Calculated properties

MACE-MPA-0 (machine-learned potential) gives PtTi (P4/mmm) a cell volume of 31.71 Å³, a number of formula units Z of 1 and a volume per atom of 15.85 Å³.